Calculated properties

DFT (PBEsol) gives α-magnesium a bulk modulus B_0 of 38 GPa. As measured, it has a bulk modulus of 35.4 GPa (hcp, polycrystal).
DFT (PBEsol) predicts that trigonal AgCuAl (P3m1, No. 156) has a bulk modulus B_0 of 121 GPa.